DFT results

cubic FeCo(110)/rhombohedral Ba₃As₂O₈(01-12); r²SCAN+rVV10 (remark: this method failed a lab check: work of separation); ideal work of separation (W_sep) 0.870 J/m²